When body-centered cubic Ba is calculated with r2SCAN, the cell volume (2 atoms) is 130.1 Å³.
When CsCl-type CsAu is calculated with PET-OMAD-S (machine-learned potential), the cell volume is 71.92 Å³, the number of atoms in the cell is 2 and the volume per atom is 35.96 Å³.